{"compound": "Sc4NO3", "space_group": "Pm-3m", "method": "TPSS", "conventional cell volume (Z = 1) [Å³]": 89.21, "volume per atom [Å³]": 11.15}
{"compound": "Sn2Si3", "space_group": "Imma", "method": "MACE-MPA-0 (machine-learned potential)", "cell volume V [Å³]": 517.3, "number of formula units Z": 4}
{"compound": "rock-salt lanthanum monotelluride", "method": "LDA", "unit cell volume [Å³]": 258.1, "number of atoms in the cell": 8}
{"compound": "Ti5Al2C3 MAX phase", "method": "MACE-MPA-0 (machine-learned potential)", "cell volume (hexagonal axes, Z = 3) [Å³]": 394.9}
{"compound": "zinc-blende gallium(III) nitride", "space_group": "F-43m", "method": "GGA-PBE", "conventional cell volume (Z = 4) [Å³]": 94.14, "volume per atom [Å³]": 11.77}
{"compound": "FeB2 (iron diboride)", "space_group": "P21/m", "method": "r²SCAN", "unit cell volume [Å³]": 90.36, "number of atoms in the cell": 12, "volume per atom [Å³]": 7.530}
{"compound": "Ag3TeSe3Br", "space_group": "R3m", "method": "PET-OMAD-S (machine-learned potential)", "unit cell volume (hexagonal axes) [Å³]": 658.7, "number of atoms in the cell": 24}
{"compound": "KLaZrTiO6", "space_group": "F-43m", "method": "MACE-MPA-0 (machine-learned potential)", "unit cell volume [Å³]": 530.3, "number of formula units Z": 4, "volume per atom [Å³]": 13.26}
{"compound": "CsDyMgTe3", "space_group": "Cmcm", "method": "r2SCAN+rVV10", "volume of the conventional unit cell [Å³]": 886.6, "number of formula units Z": 4}
{"compound": "HfMoCo2Si4", "space_group": "Pmmm", "method": "r²SCAN", "volume of the unit cell [Å³]": 105.0, "number of atoms in the cell": 8, "volume per atom [Å³]": 13.12}
{"compound": "V2O3 (vanadium trioxide)", "space_group": "Ibca", "method": "r2SCAN+U", "unit cell volume [Å³]": 832.0, "number of formula units Z": 16}
{"compound": "LiAgTe6", "space_group": "P1", "method": "r2SCAN+rVV10", "unit cell volume [Å³]": 236.0, "number of atoms in the cell": 8}
{"compound": "Ca2MgVO4", "space_group": "Cmmm", "method": "r²SCAN", "remark": "not the ground state", "unit cell volume [Å³]": 189.1, "number of atoms in the cell": 16, "volume per atom [Å³]": 11.82}
{"compound": "Pt4Hf3S14", "space_group": "R-3", "method": "r2SCAN+rVV10", "unit cell volume (hexagonal axes) [Å³]": 2647, "number of atoms in the cell": 126, "volume per atom [Å³]": 21.01}
{"compound": "SrSO3 (strontium sulfite)", "space_group": "P21/m", "method": "GGA-PBE", "cell volume V [Å³]": 147.8, "number of atoms in the cell": 10}
{"compound": "Ca2ZnTe2S", "space_group": "Immm", "method": "optB88-vdW", "unit cell volume [Å³]": 325.9, "number of formula units Z": 2}